[r2SCAN+U] Pt₃Cd₂O₈ (C2/m): magnetic moment = 0.00 μB per formula unit
[DFT (r2SCAN)] RhFeLa₂Si₄ (Amm2): total magnetic moment per formula unit = 0.00 μB
[DFT (r2SCAN)] Mn₂NiS₄ (Imma): magnetic moment = 6.11 μB per formula unit
[DFT (r2SCAN)] Ba3Si4P6 (P21/m): net magnetic moment = 0.00 μB per formula unit
[DFT (LDA)] AlFe₂Ti (P4/mmm): magnetic moment = 0.00 μB/formula unit
[DFT (r2SCAN)] Pa₂FeCdO₈ (I4̄): magnetic moment = 0.00 μB/formula unit
[r2SCAN+D4] SbNH₃Cl₅ (Cm): total spin moment = 0.00 μB per formula unit
[DFT (r2SCAN)] Co₅Sc₆ (Immm): total magnetic moment = 0.00 μB per formula unit